Calculated properties

According to r2SCAN, Eu₃BiV₄O₁₆ (No. 21) has a hole mass (along a) of 3.6 m_e, a hole mass (along b) of 5.1 m_e and a hole mass (along c) of 6.2 m_e.
According to r2SCAN, Rb₃ScSi₂O₇ (No. 194) has a hole mass (in the ab plane) of 1.5 m_e.
At the r2SCAN level, Ag₃PS₃ (No. 14) shows a hole mass (at 4° from the normal to the bc plane) of 1.3 m_e, a hole mass (at 4° from c) of 2.7 m_e and a hole mass (along b) of 5.2 m_e.
At the r2SCAN level, LiAc3B2O8 (P-3m1) shows a hole mass (in the ab plane) of 2.5 m_e and a hole mass (along c) of 0.98 m_e.
At the r2SCAN+rVV10 level, Na2CeNp2S6 (C2/m) shows a hole mass (along b) of 4.8 m_e, a hole mass (at 2° from a) of 4.9 m_e and a hole mass (at 2° from the normal to the ab plane) of 31 m_e.
According to r2SCAN+U, CrZrF₆ (No. 139) has a hole mass (in the ab plane) of 39 m_e and a hole mass (along c) of 22 m_e.
According to r2SCAN+U+rVV10, Ga₂TiF₆ (No. 12) has a hole mass (at 19° from a) of 0.76 m_e, a hole mass (at 19° from the normal to the ab plane) of 2.3 m_e and a hole mass (along b) of 13 m_e.
At the r2SCAN+U level, Rb2UIBr5 (Cm) shows a hole mass (at 8° from a) of 4.8 m_e, a hole mass (along b) of 7.6 m_e and a hole mass (at 8° from the normal to the ab plane) of 9.1 m_e.